Simulation summary

When UCa$_3$Na$_2$S$_6$ in C2/m is calculated with HSE06, the calculated E$_g$^dir is 2.81 eV.
When Y6CoGa2 in P-62m is calculated with r2SCAN, the per-atom electron population of the occupied Ga(4p) states is 2.5 and the occupied Ga 4p band centre relative to E$_F$ is -1.47 eV.
When PtFeZr2Sb2 in I-42d is calculated with r2SCAN, the phonon cutoff frequency is 290 cm^-1, the maximum longitudinal phonon frequency at the Gamma point is 289 cm^-1, the mean phonon frequency is 168 cm^-1, the first-moment Debye temperature is 323 K, the widest phononic band gap is 0 cm^-1 and the vibrational energy at 0 K is 31.3 meV per atom.
When AlGaIn3As5 in No. 44 is calculated with PBEsol, the lowest zone-center optical phonon frequency (negative if imaginary) is 43.80 cm^-1, the orientation-averaged phonon thermal conductivity at 300 K is 13.05 W m⁻¹ K⁻¹ and the isotropic average of the lattice thermal conductivity tensor at 300 K in the absence of isotopic disorder is 13.08 W m⁻¹ K⁻¹.
We ran HSE06 on neutral Cu in an interstitial position in alpha-tungsten diphosphide (36-atom cell, P-rich) (remark: doubtful: it includes the strain energy of another functional's geometry) and found that its defect formation energy is 2.3 eV.
We ran evGW@r²SCAN on Bi3S3O2 in I4/mmm (at 1 GPa) and found that its calculated E$_{gap}$ is 0.8 eV.
When Au$_4$Zr in I4/m is calculated with r2SCAN, the rigidity modulus is 35.4 GPa, the Young modulus is 98.9 GPa, the transverse contraction ratio is 0.39, the mass density is 16.2 g/cm³, the bulk modulus (K) is 157 GPa and the universal anisotropy index A^U is 1.2.
We ran r2SCAN on MgCa$_2$F$_6$ in P4$_2$/mnm and found that its energy above the hull (EAH) is 70 meV per atom, its cohesion energy is 5.28 eV atom⁻¹ and its mass density is 2.88 g/cm³.
We ran r2SCAN on the (11-2) surface of CsPt2P2 in C2/m and found that its workfunction is 3.7 eV.
We ran r2SCAN on HfLuF$_7$ in P2$_1$ and found that its main component V$_{zz}$ of the EFG tensor at Lu is 10.7 ×10²¹ V/m², its η$_Q$(Lu) is 0.39, its Lu NQCC (absolute value) is 905 MHz, its highest zero-field quadrupole resonance frequency of the Lu nuclei is 191 MHz, its main component V$_{zz}$ of the EFG tensor at Hf is -5.38 ×10²¹ V/m² and its η$_Q$(Hf) is 0.94.
When La$_5$CdS$_8$ in I$\bar{4}$ is calculated with PET-OMat-S (machine-learned potential), the volume per atom is 24 Å3/atom.
We ran r2SCAN on Pd$_5$Te$_7$ in C2/m and found that its free-carrier plasma frequency is 3.28 eV, its v$_F$,rms is 4.39 ×10⁵ m/s, its figure of merit ρ$_{0λ}$ is 22.0 ×10⁻¹⁶ Ω m², its min. plasma freq. is 2.76 eV, its maximum plasma energy ħω_p is 3.58 eV and its ρλ along the most favorable axis is 19.4 ×10⁻¹⁶ Ω m².
We ran r²SCAN+rVV10 shifted to the HSE06 gap on CuLiCl$_4$ in P2$_1$/c and found that its n$_b$(589 nm) is 3.07, its n(589 nm, E ⊥ ab) is 3.69 and its refractive index n along [100] at λ = 589 nm is 4.11.
We ran r2SCAN on a Ge atom occupying an As lattice site in Pt$_8$Sc$_2$As in P4/mmm (1 in 4) and found that its substitutional energy is -0.4 eV.
We ran GW (G0W0@r²SCAN) on Sn$_3$Mg$_2$O$_8$ in P6$_3$mc and found that its calculated E$_{gap}$ is 4.7 eV.
When holes in chromium dinitride in P$\bar{6}$m2 is calculated with r²SCAN with spin–orbit coupling (remark: The undoped crystal's own electrons and holes change the coefficient by 10 μV/K or more up to 10¹⁸ per cm³ at 600 K and up to 10¹⁹ at 900 K, and the second set's often at heavier doping and lower temperature too. Those values hang on the gap, and on giving electrons and holes the same relaxation time. r2SCAN usually makes a gap too narrow. HSE06 gives these bands a gap of 0.47 eV), the S (300 K, doping 1e+18 cm⁻³) is 463 μV/K, the S (300 K, doping 1e+19 cm⁻³) is 273 μV/K, the S (300 K, doping 1e+20 cm⁻³) is 122 μV/K and the S (300 K, doping 1e+21 cm⁻³) is 37 μV/K.
We ran r²SCAN+rVV10 on AuSeO$_3$ in P$\bar{1}$ (at 600 K) and found that its third- to second-order force ratio F$_3$/F$_2$ in percent at classical thermal displacements is 22, its percentage contribution of four-phonon processes to the scattering of heat-carrying phonons is 23 and its Wigner coherence term as a percentage of total κ$_L$ is 18.
When amorphous C-B-N (35 at.% B and 9 at.% N, balance C, density 2.720 g/cm³) is calculated with r²SCAN+rVV10 (remark: a learned potential made the glass), the Young modulus is 406 GPa, the mean coordination is 3.66, the avg. bond length is 1.559 angstrom, the E$_{form}$ is 0.244 eV atom⁻¹ and the mean normal stress (positive in compression) is 5.6 GPa.
We ran r²SCAN+rVV10 with HSE06 band edges on cubic NaBr(100) contacted by cubic HoTe(100) (remark: this method failed a lab check: a barrier's change between two metals on one substrate; 4f levels left out) and found that its Schottky barrier Φ$_n$ is 1.21 eV and its Schottky barrier Φ$_p$ is 4.13 eV.
When the hexagonal MoC(10$\bar{1}$0)/rhombohedral Ge$_4$As$_2$Te$_7$(0001) interface is calculated with r²SCAN+rVV10 (remark: this method failed a lab check: work of separation), the ideal work of separation (W$_{sep}$) is 0.72 J/m².
When Mo$_2$Zr$_2$C$_3$ in R$\bar{3}$m is calculated with the RPA on formation and cohesion (on r²SCAN's orbitals) (remark: from hcp Zr), the formation energy from exact exchange plus RPA correlation (EXX+RPA) is -0.58 eV atom⁻¹.
We ran r2SCAN on Gd3FeAlS7 in P63 and found that its main component V$_{zz}$ of the EFG tensor at Al is -0.21 ×10²¹ V/m², its η$_Q$(Al) is 0.54, its Al NQCC (absolute value) is 0.761 MHz and its highest zero-field quadrupole resonance frequency of the Al nuclei is 0.217 MHz.
We ran r2SCAN on MnCeLi$_2$S$_4$ in Imma and found that its electron effective mass is 22.00 m₀.
We ran r2SCAN on Cs$_2$PtI$_6$O$_{18}$ in R$\bar{3}$ and found that its I NQCC (absolute value) is 895 MHz and its highest zero-field quadrupole resonance frequency of the I nuclei is 263 MHz.